Calculations on monoclinic ordered Zr₀.₅Ti₂.₅N₂ in C2/m with r²SCAN yield a worst-axis ρ0λ of 22.1 ×10⁻¹⁶ Ω m².
With r²SCAN, we obtain for Mn3NiAl4 in P4/mmm a worst-axis ρ0λ of 16.7 ×10⁻¹⁶ Ω m² and a current spin polarization of -4 %.
Calculations on Y2Pd4GeSi3 in P-4m2 with r²SCAN yield a worst-axis ρ0λ of 21.8 ×10⁻¹⁶ Ω m².
With r²SCAN, we obtain for orthorhombic Al₃Au₄Ca₂ in Cmce a worst-axis ρ0λ of 21.2 ×10⁻¹⁶ Ω m².
Calculations on Sr3Y3MgSe8 in R-3m with r2SCAN+rVV10 yield a worst-axis ρ0λ of 47.0 ×10⁻¹⁶ Ω m².
With r²SCAN, we obtain for tetragonal MoPtTa₂ in P4/mmm a worst-axis ρ0λ of 9.28 ×10⁻¹⁶ Ω m².
Calculations on monoclinic As₃Sb₄Se in Pm with r2SCAN+rVV10 yield a worst-axis ρ0λ of 35.1 ×10⁻¹⁶ Ω m².
With r²SCAN, we obtain for monoclinic Co₂FeNi₃ in P2₁/m a worst-axis ρ0λ of 12.4 ×10⁻¹⁶ Ω m² and a current spin polarization of 72 %.
With r²SCAN, we obtain for monoclinic AuBa₂PtZn in P2₁/m a worst-axis ρ0λ of 44.2 ×10⁻¹⁶ Ω m².
Calculations on hexagonal HfSe in P6₃/mmc with r²SCAN yield a worst-axis ρ0λ of 29.3 ×10⁻¹⁶ Ω m².
With r²SCAN, we obtain for tetragonal Co₂MgV in P4/mmm a worst-axis ρ0λ of 69.1 ×10⁻¹⁶ Ω m².
With r²SCAN, we obtain for monoclinic As₄Cu₂Hf₂Pd₂Zr in Pm a worst-axis ρ0λ of 37.2 ×10⁻¹⁶ Ω m².
Calculations on tetragonal GaIrRhV in I4̄m2 with r²SCAN yield a worst-axis ρ0λ of 25.2 ×10⁻¹⁶ Ω m² and a current spin polarization of -15 %.
With r²SCAN, we obtain for rhombohedral NaS₂Yb in R3̄m a worst-axis ρ0λ of 369 ×10⁻¹⁶ Ω m².
With r²SCAN, we obtain for orthorhombic AlB₄V₃ in Pmmm a worst-axis ρ0λ of 26.2 ×10⁻¹⁶ Ω m² and a current spin polarization of -26 %.
With r²SCAN, we obtain for orthorhombic BLaRh₃Si in Cmcm a worst-axis ρ0λ of 54.7 ×10⁻¹⁶ Ω m².
Calculations on orthorhombic Ni₆VZn₅ in Cmmm with r²SCAN yield a worst-axis ρ0λ of 29.4 ×10⁻¹⁶ Ω m².
With r2SCAN+rVV10, we obtain for Ga2CrTe4 in P-3m1 a worst-axis ρ0λ of 57.0 ×10⁻¹⁶ Ω m² and a current spin polarization of 11 %.
Calculations on tetragonal Al₄IrLa₂Pt₃ in P4̄m2 with r²SCAN yield a worst-axis ρ0λ of 27.5 ×10⁻¹⁶ Ω m².
Calculations on tetragonal Au₆CrPd in P4/mmm with r²SCAN yield a worst-axis ρ0λ of 19.6 ×10⁻¹⁶ Ω m².
With r²SCAN, we obtain for rhombohedral Co₃MnTa₂ in R3̄m a worst-axis ρ0λ of 16.6 ×10⁻¹⁶ Ω m² and a current spin polarization of -5 %.
With r²SCAN, we obtain for Y3NiIr in C2/m a worst-axis ρ0λ of 37.6 ×10⁻¹⁶ Ω m².
Calculations on tetragonal InMg₅Pt₄ in P4/mmm with r²SCAN yield a worst-axis ρ0λ of 14.2 ×10⁻¹⁶ Ω m².
Calculations on rhombohedral BaGaNi₂ in R3̄m with r²SCAN yield a worst-axis ρ0λ of 58.0 ×10⁻¹⁶ Ω m².
With r²SCAN, we obtain for Sc3P2 in Pnma a worst-axis ρ0λ of 63.1 ×10⁻¹⁶ Ω m².
With r²SCAN, we obtain for rhombohedral GaIr₃La₂ in R3̄m a worst-axis ρ0λ of 21.5 ×10⁻¹⁶ Ω m².
With r²SCAN, we obtain for tetragonal AlNb₂Ni₉ in P4/mmm a worst-axis ρ0λ of 38.8 ×10⁻¹⁶ Ω m².
Calculations on orthorhombic RhSc₈Sn₂ in Immm with r²SCAN yield a worst-axis ρ0λ of 38.0 ×10⁻¹⁶ Ω m² and a current spin polarization of -11 %.
With r²SCAN, we obtain for tetragonal AgLaNiP₂ in P4/nmm a worst-axis ρ0λ of 31.5 ×10⁻¹⁶ Ω m².
With r²SCAN, we obtain for monoclinic Ag₂Se₄SnY in P2/m a worst-axis ρ0λ of 53.6 ×10⁻¹⁶ Ω m².
Calculations on orthorhombic BaInSn₃ in Cmcm with r²SCAN yield a worst-axis ρ0λ of 145 ×10⁻¹⁶ Ω m².
Calculations on tetragonal IrPt₂ in I4/mmm with r²SCAN yield a worst-axis ρ0λ of 4.21 ×10⁻¹⁶ Ω m².